DFT results

Q: What does r2SCAN+rVV10 give for the (101̄0) face of K₂Mo₃S₁₃ (space group No. 157) (remark: a learned potential puts a cut that couldn't be used 0.07 J/m² lower)?
A: The surface ionization energy (IE) calculated with a semilocal XC functional is 4.91 eV and the surface semi-local DFT electron affinity (EA) is 3.48 eV.

Q: What does r2SCAN+rVV10 give for the (101̄1) face of CN₂Nd₂O₂ (space group No. 164) (remark: 4f levels left out)?
A: The surface ionization energy (IE) calculated with a semilocal XC functional is 5.61 eV and the surface semi-local DFT electron affinity (EA) is 1.62 eV.

Q: What does r2SCAN+rVV10 give for the (1 0 0) face of AlO₄Sb (space group No. 109)?
A: The surface ionization energy (IE) calculated with a semilocal XC functional is 8.21 eV and the surface semi-local DFT electron affinity (EA) is 5.82 eV.

Task: estimate the r2SCAN+rVV10 result for the (1 0 0) face of orthorhombic BaO₅Si₂.
Answer: surface ionization energy (IE) calculated with a semilocal XC functional 5.21 eV and surface semi-local DFT electron affinity (EA) -0.23 eV

Q: What does DFT (r2SCAN) give for the (1 0 0) face of LiO₈V₃ (space group No. 11)?
A: The surface ionization energy (IE) calculated with a semilocal XC functional is 7.30 eV and the surface semi-local DFT electron affinity (EA) is 5.41 eV.

Q: What does r2SCAN+rVV10 give for the (0001) face of O₂₂P₆PtSb₂ (space group No. 148)?
A: The surface ionization energy (IE) calculated with a semilocal XC functional is 10.29 eV.

Q: What does r2SCAN+rVV10 give for the (001) surface of RaLaSiO2N2H (space group Pnma) (remark: about 1.4 eV more on a face of like energy; the crystal distorts in a learned potential)?
A: The surface ionization energy (IE) calculated with a semilocal XC functional is 3.02 eV and the surface semi-local DFT electron affinity (EA) is -0.24 eV.